Simulation summary

1. LaMg5P4 [P-3m1]: DFT (r2SCAN) reflectance (450 nm) 30 %, reflectance (550 nm) 26 %, reflectance (633 nm) 23 %, reflectance (650 nm) 22 %
2. Pd5Au5In2 [C2/m]: DFT (r2SCAN) electrons per atom (filled shells, Pd 4d) 9.4, band centre from the Fermi level (filled shells, Pd 4d) -2.54 eV, electrons per atom (filled shells, Au 5d) 9.7, band centre from the Fermi level (filled shells, Au 5d) -4.48 eV, electrons per atom (filled shells, In 5s) 1.2, band centre from the Fermi level (filled shells, In 5s) -6.42 eV
3. orthorhombic BeSiN2, N antisite on the Si site (N_Si): r2SCAN with HSE06 band edges transition level above valence band (-2/-3) 4.93 eV, transition level below conduction band (-2/-3) 1.57 eV
4. TiNb6Pt [Amm2]: DFT (r2SCAN) colour CIELAB (L*) 84, colour CIELAB (a*) 1, colour CIELAB (b*) 6, colour CIELAB (C*) 6
5. Sn2S5 [C2/m]: hybrid DFT (HSE06) mean distance from the S site to its first shell of neighbours 2.584 Å
6. (NO)(IF5)(NO3) [P-1]: r2SCAN+rVV10 bulk over shear modulus 1.89, longitudinal sound speed 2.92 km/s, transverse sound speed 1.63 km/s, mean sound speed 1.81 km/s, Debye temperature 228 K, minimum lattice thermal conductivity 0.62 W/(m K)
7. IBr3 [P-1]: rev-vdW-DF2 hole mass (harmonic mean over directions) 1.833 m_e
8. CaSnO3, film with its surfaces parallel to the (110) planes, thickness t ≈ 12 Å (ordered-cell indices), Ba substitution at the outermost Ca sites: DFT-PBEsol (remark: doubtful: the cells may differ in a second way, such as a distortion that only some of them made, so their differences needn't come from the stated change) ionization potential 4.5 eV
9. F-43m BeTe(110) on Fdd2 PtF4(110): r2SCAN+rVV10 with HSE06 band edges valence offset (film less substrate) 1.63 eV, conduction offset (film less substrate) 0.712 eV
10. AgNbTeO6 [P-31c]: r2SCAN shifted to the HSE06 gap refractive index at long wavelengths 2.11, electronic permittivity 4.44, refractive index at 589 nm 2.24, birefringence at long wavelengths 0.152, birefringence at 589 nm 0.219, onset of direct absorption at 1 per μm 2.23 eV
11. Rh2TaIn [P4/mmm]: DFT (r2SCAN) elastic constant (C11) 282 GPa, elastic constant (C12) 152 GPa, elastic constant (C13) 150 GPa, elastic constant (C33) 295 GPa, elastic constant (C44) 98.7 GPa, elastic constant (C66) 61.2 GPa
12. Fe2(HPO3)F2 [Pnma]: hybrid DFT (HSE06) theoretical least direct gap 4.07 eV